Simulation summary

DFT (PBEsol) run on tetragonal TeS2 (space group #92) finished: unit-cell volume (12 atoms) = 301.0 Å³
DFT (r2SCAN) run on Fe2Pt6Ni (space group Fmmm) finished: unit-cell volume = 512.0 Å³, number of formula units Z = 4, volume per atom = 14.22 Å³
DFT (r2SCAN) run on cubic DyH2 finished: unit-cell volume = 139.0 Å³, number of atoms in the cell = 12, volume per atom = 11.58 Å³
vdW-DF2 run on orthorhombic CaMgSi (space group #62) finished: volume of the unit cell (12 atoms) = 281.6 Å³
hybrid DFT (HSE06) run on tetragonal Ca2HgNAs (space group #123) finished: unit-cell volume (5 atoms) = 101.9 Å³
PET-MAD-S 1.6 (machine-learned potential) run on hexagonal Nb2MoN3 (space group #187) finished: volume of the conventional unit cell (Z = 1) = 63.68 Å³
DFT (r2SCAN) run on tetragonal Mo4Cr (space group #87) finished: volume of the unit cell (Z = 2) = 148.5 Å³
DFT (r2SCAN) run on monoclinic In2F3 (space group #12) finished: conventional cell volume = 359.8 Å³, number of formula units Z = 4
DFT (r2SCAN) run on Li2GeO3 (space group C2/c) finished: unit-cell volume = 401.8 Å³, number of formula units Z = 8
PBE+D3(BJ) run on InBiNF (space group P3m1) finished: volume of the conventional unit cell = 77.35 Å³, number of formula units Z = 1, volume per atom = 19.34 Å³
DFT (PBEsol) run on orthorhombic CoSbTe (space group #31) finished: unit-cell volume = 121.6 Å³, number of formula units Z = 2
DFT (r2SCAN) run on orthorhombic Nb5Mn (space group #65) finished: volume of the unit cell = 200.8 Å³, number of atoms in the cell = 12